At the PBEsol level, AlB2-type hafnium diboride [P6/mmm, no. 191] shows a conventional cell volume (3 atoms) of 29.19 Å³ and a volume per atom of 9.730 Å³.
At the r2SCAN level, orthorhombic Ni4Cu [Immm, no. 71] shows a unit cell volume of 106.6 Å³, a number of atoms in the cell of 10 and a volume per atom of 10.66 Å³.
According to LDA, trigonal Hg6S3Se2Te [P3m1, no. 156] has a unit cell volume of 327.8 Å³ and a number of formula units Z of 1.
At the r2SCAN+U level, tetragonal Co2(AsO4)F [I41/amd, no. 141] shows a cell volume (Z = 4) of 393.6 Å³ and a volume per atom of 12.30 Å³.
According to PET-OMat-S (machine-learned potential), hexagonal Pb5HgS6 [P-6m2, no. 187] has a unit cell volume (12 atoms) of 383.9 Å³ and a volume per atom of 32.00 Å³.
At the PBEsol level, monoclinic HfTaMoSi6 [P2, no. 3] shows a cell volume V of 130.1 Å³ and a number of atoms in the cell of 9.
According to HSE06, orthorhombic LaPdHgGa2 [F222, no. 22] has a volume of the conventional unit cell (Z = 4) of 421.8 Å³.
At the WC level, cubic Se (selenium) [Pm-3m, no. 221] shows a unit cell volume (1 atom) of 21.70 Å³ and a volume per atom of 21.70 Å³.
According to EAM (force field), B20 PtAl [P213] has a unit cell volume of 122.5 Å³ and a number of atoms in the cell of 8.
According to MACE-MPA-0 (machine-learned potential), CdCu2ZnO4 [Pmm2] has a conventional cell volume of 86.95 Å³ and a number of atoms in the cell of 8.
At the r2SCAN level, monoclinic LaNb11WO29 [Cm, no. 8] shows a unit cell volume (84 atoms) of 1162 Å³.
At the PBE level, trigonal Al2GaP3 [P3m1, no. 156] shows a unit cell volume of 125.2 Å³, a number of formula units Z of 1 and a volume per atom of 20.86 Å³.
According to PBE, tetragonal SrPbF4 [P4/mmm, no. 123] has a conventional cell volume of 105.0 Å³ and a number of formula units Z of 1.
According to HSE06+D3, triclinic HfSeS2 [P-1, no. 2] has a unit cell volume (16 atoms) of 326.1 Å³.
According to PET-OMat-S (machine-learned potential), tetragonal K2ZrMoO6 [P4/mmm, no. 123] has a cell volume of 136.2 Å³ and a number of formula units Z of 1.
At the OFR2 level, hexagonal BaMgAs2 [P-6m2, no. 187] shows a volume of the conventional unit cell (Z = 1) of 109.3 Å³ and a volume per atom of 27.32 Å³.
At the Stillinger-Weber (force field) level, cubic Cd4S3Se [P-43m, no. 215] shows a unit cell volume of 204.2 Å³, a number of formula units Z of 1 and a volume per atom of 25.53 Å³.
According to r2SCAN+rVV10, trigonal BaPb3O4 [P-3m1, no. 164] has a cell volume (Z = 2) of 384.6 Å³.
According to BEEF-vdW, monoclinic KCl2 [C2/m, no. 12] has a unit-cell volume (Z = 4) of 409.9 Å³ and a volume per atom of 34.16 Å³.
At the PBEsol level, cubic PaO2 (protactinium dioxide) [Fm-3m, no. 225] shows a volume of the unit cell of 156.8 Å³, a number of formula units Z of 4 and a volume per atom of 13.06 Å³.
According to r2SCAN, trigonal NbAlN2 [P-3m1, no. 164] has a cell volume V of 38.58 Å³ and a number of atoms in the cell of 4.
According to PET-OMAD-S+D3(BJ) (machine-learned potential), tetragonal Ga2AlN3 [I-4m2, no. 119] has a volume of the conventional unit cell (12 atoms) of 130.6 Å³.
At the LAK level, orthorhombic BaSrMg [Imma, no. 74] shows a unit cell volume (Z = 4) of 584.4 Å³ and a volume per atom of 48.70 Å³.
According to r2SCAN+rVV10, triclinic NaI·2H2O [P-1, no. 2] has a unit cell volume (Z = 2) of 236.6 Å³.
According to N12, rhombohedral Pb5S4Se [R-3m, no. 166] has a unit cell volume (hexagonal axes) of 798.7 Å³ and a number of atoms in the cell of 30.
At the r2SCAN level, triclinic LiMg2ZnInO5 [P1, no. 1] shows a volume of the unit cell (20 atoms) of 244.4 Å³ and a volume per atom of 12.22 Å³.
At the r2SCAN level, monoclinic Ta2PtSn3 [P2/c, no. 13] shows a cell volume of 1040 Å³, a number of atoms in the cell of 48 and a volume per atom of 21.66 Å³.
At the r2SCAN level, trigonal NbSi7C8 [P3m1, no. 156] shows a unit cell volume (16 atoms) of 172.8 Å³.
According to MACE-MPA-0 (machine-learned potential), Sc3GaAl2N6 [Cm] has a volume of the unit cell of 304.9 Å³ and a number of formula units Z of 2.
At the LDA level, VO [I4/mmm] shows a conventional cell volume of 35.20 Å³ and a number of atoms in the cell of 4.
According to PET-MAD-S 1.6+D3(BJ) (machine-learned potential), monoclinic TeO2 (tellurium dioxide) [C2/c, no. 15] has a cell volume of 182.6 Å³ and a number of formula units Z of 4.
At the MACE-MPA-0 (machine-learned potential) level, trigonal TaNbSi [P3m1, no. 156] shows a volume of the conventional unit cell (3 atoms) of 51.70 Å³.